Simulation summary

crystal & symmetry & functional & resistivity at 300 K of a square wire 8 nm wide in r2SCAN [μΩ cm] \\
\hline
PdCu2Te & I4/mmm & r²SCAN & 35.4 \\